Calculated properties

Within DFT (r2SCAN), Cu6TaO8 in I422 is found to have a states at Fermi level with spin-orbit coupling of 0.31 per eV per atom and a cohesive energy with spin-orbit coupling of 4.74 eV/atom.
Ag2BeSnTe4 in I-42m, #121 was studied in r²SCAN+rVV10, where its states at Fermi level with spin-orbit coupling equals 0.07 per eV per atom.
BiPdPtO6 in P-31c was studied in DFT (r2SCAN), where its states at Fermi level with spin-orbit coupling equals 0.27 per eV per atom.
Within DFT (r2SCAN), BaAgAu4 in F-43m, #216 is found to have a states at Fermi level with spin-orbit coupling of 0.49 per eV per atom.
Within DFT (r2SCAN), FeNi6Pt in P-6m2 is found to have a states at Fermi level with spin-orbit coupling of 1.21 per eV per atom and a cohesive energy with spin-orbit coupling of 4.70 eV/atom.
Within DFT (r2SCAN), Mg16PtZn12 in Cm, #8 is found to have a states at Fermi level with spin-orbit coupling of 0.29 per eV per atom and a cohesive energy with spin-orbit coupling of 1.87 eV/atom.
Within DFT (r2SCAN), Ba6PtAu5 in Cmmm, #65 is found to have a states at Fermi level with spin-orbit coupling of 0.73 per eV per atom.
La3Rh2PdSn3 in P-62m, #189 was studied in DFT (r2SCAN), where its states at Fermi level with spin-orbit coupling equals 0.49 per eV per atom.